Computed values

PdTeI2 [P-1] was studied in r2SCAN+rVV10, where its layer electron affinity equals 5.21 eV, its layer thickness between outermost nuclei equals 7.30 Å, its layer spacing in the crystal equals 8.62 Å and its shortest contact between layers equals 3.79 Å.
PbC$_{12}$N$_{4}$H$_{10}$Cl$_{2}$ [No. 2] was studied in r2SCAN+rVV10, where its layer electron affinity equals 4.29 eV, its layer thickness between outermost nuclei equals 4.55 Å, its layer spacing in the crystal equals 5.54 Å and its shortest contact between layers equals 2.52 Å.
Within r2SCAN+rVV10, GeSb2Te4 [R-3m] is found to have a layer electron affinity of 4.17 eV, a layer thickness between outermost nuclei of 10.81 Å, a layer strain when freed of -0.3 %, a layer spacing in the crystal of 13.79 Å and a shortest contact between layers of 3.89 Å.
GaAl2Te3 [C2/m] was studied in r2SCAN+rVV10, where its layer electron affinity equals 3.19 eV, its layer thickness between outermost nuclei equals 5.49 Å, its layer spacing in the crystal equals 7.66 Å and its shortest contact between layers equals 4.05 Å.
Within r2SCAN+rVV10, SrPuO$_{2}$(TeO$_{3}$)$_{2}$ [No. 12] is found to have a layer electron affinity of 4.21 eV, a layer net moment of 2 μB per formula unit, a layer thickness between outermost nuclei of 4.96 Å, a layer spacing in the crystal of 6.17 Å and a shortest contact between layers of 2.89 Å.
Li$_{2}$TcI$_{6}$ [No. 148] was studied in r2SCAN+rVV10, where its layer electron affinity equals 5.11 eV, its layer thickness between outermost nuclei equals 3.23 Å, its layer strain when freed equals 0.0 %, its layer spacing in the crystal equals 6.63 Å and its shortest contact between layers equals 4.11 Å.
BaSn$_{2}$As$_{2}$ [No. 166] was studied in r2SCAN+rVV10, where its layer electron affinity equals 3.61 eV, its layer thickness between outermost nuclei equals 7.12 Å, its layer strain when freed equals -2.3 %, its layer spacing in the crystal equals 9.17 Å and its shortest contact between layers equals 3.35 Å.
C4H5EuN2O7S [P2_1/c] was studied in r2SCAN+rVV10, where its layer electron affinity equals 3.97 eV, its layer net moment equals 6 μB per formula unit, its layer thickness between outermost nuclei equals 12.56 Å, its layer spacing in the crystal equals 10.60 Å and its shortest contact between layers equals 2.19 Å.
Within r2SCAN+rVV10, Y$_{2}$GeI$_{2}$ [No. 166] is found to have a layer electron affinity of 4.31 eV, a layer thickness between outermost nuclei of 7.11 Å, a layer strain when freed of 0.0 %, a layer spacing in the crystal of 10.54 Å and a shortest contact between layers of 4.21 Å.